Simulation summary

* CsCl-type cesium bromide [Pm-3m, no. 221]: vdW-DF2 atomic volume 43 Å³/atom
* F-43m GaP(110) on F-43m GaAs(110): r²SCAN+rVV10 valence-band offset (GaP minus GaAs) -0.53 eV
* orthorhombic HfRh2Sn2 [Pmmn, no. 59]: r2SCAN worst-axis ρ0λ 94.4 ×10⁻¹⁶ Ω m²
* tetragonal Sr3AlO4F [I4/mcm, no. 140]: r2SCAN high-frequency edge of the phonon DOS 824 1/cm, highest Γ-point LO phonon wavenumber 824 1/cm, average phonon frequency 299 1/cm, first-moment Debye temperature 574 K, max. phononic bandgap width 191 1/cm, zero-point energy 55.6 meV per atom
* PbZnSeTe, ultrathin sheet: HSE06+D3 calculated lowest direct bandgap 1.957 eV
* Mg7VO8 [P4/mmm]: r²SCAN+U compression modulus 170 GPa
* orthorhombic CaBi3 [Cmcm, no. 63]: r²SCAN+rVV10 DOS(EF) 0.56 per eV per atom
* rhombohedral NaZnTeH [R-3m, no. 166]: optB86b-vdW atomic volume 22 Å³/atom
* tetragonal Nb5Ge3, isolated Sn solute atom: r2SCAN (remark: it replaces Ge; with a chemical potential of -1.01 eV for the replaced atom) impurity solution energy relative to its pure element 0.05 eV
* monoclinic Ba2Ti6O11N2 [Cm, no. 8]: r2SCAN minimum Ti–O interatomic distance 1.81 Å, minimum Ti–N interatomic distance 1.93 Å, minimum Ba–O interatomic distance 2.67 Å
* trigonal Y9Mg3C2 [P-3m1, no. 164]: r2SCAN logarithmic derivative of the magnetic moment with respect to volume 0.39, hydrostatic bulk modulus 53.9 GPa
* MgV4O10 [P-1]: r²SCAN+U density ρ 3.40 g cm⁻³, ΔE vs. competing phases 49 meV per atom
* triclinic Sc5GeSe5 [P-1, no. 2]: PBEsol (remark: doubtful: it relaxed to a cell whose proportions differ from the given one's by over 8%) electronic density of states near the Fermi level (within about 0.4 eV) 0.239 states/eV per atom
* hexagonal HfNb2AlC2 [P6_3/mmc, no. 194]: r2SCAN Fermi-level DOS projected onto Hf 5d orbitals (per eV per Hf atom) 0.16, Fermi-level DOS projected onto Nb 4d orbitals (per eV per Nb atom) 0.51, Fermi-level DOS projected onto Al 3p orbitals (per eV per Al atom) 0.066, Fermi-level DOS projected onto C 2p orbitals (per eV per C atom) 0.11
* rhombohedral YBiCr2O6 [R3, no. 146]: r²SCAN+U shifted to the HSE06 gap n∞ 2.33, electronic dielectric constant 5.44, n(589 nm) 2.42, optical anisotropy Δn in the long-wavelength limit 0.047, 589 nm birefringence 0.049, Abbe's number 21
* rhombohedral RbK2BiBr6 [R3, no. 146]: r²SCAN+rVV10 E(VB) − E(VB−1) 0.32 eV
* hexagonal BaMgAu [P-6m2, no. 187]: r2SCAN lowest q = 0 optical phonon frequency ν_opt (minus sign if imaginary) 54.07 1/cm
* hexagonal BaO (barium oxide) [P6_3/mmc, no. 194], started as wurtzite: PBEsol calculated lowest direct bandgap 2.162 eV; vs measured: BaO (NaCl type, Fm-3m): smallest direct gap = 3.98 eV (single crystal, 2 K, direct gap at X point)
* aluminum antimonide (110) with a Pd13Te3(110) overlayer: r²SCAN+rVV10 with HSE06 band edges (remark: this method failed a lab check: a barrier's change between two metals on one substrate) Schottky barrier to the conduction band 0.79 eV, Schottky barrier to the valence band 0.76 eV
* monoclinic LuTiO3Cl [C2/m, no. 12]: r2SCAN formation energy from the elements -3.4 eV per atom
* rhombohedral Na4CdAs2 [R-3m, no. 166]: PBEsol conduction-band effective mass 0.14 mₑ
* rhombohedral Mg2Rh3P [R-3m, no. 166]: r2SCAN reflectance at 450 nm 58 %, reflectance at 550 nm 63 %, reflectance at 633 nm 58 %, reflectance at 650 nm 58 %
* Sc4InAlN6 [C2/m]: PET-OMat-S (machine-learned potential) (remark: without LO-TO splitting) highest phonon wavenumber at q = 0 (without LO–TO splitting) 618 1/cm
* rhombohedral AgCu8Se6 [R-3, no. 148]: r2SCAN worst-axis ρ0λ 46.0 ×10⁻¹⁶ Ω m²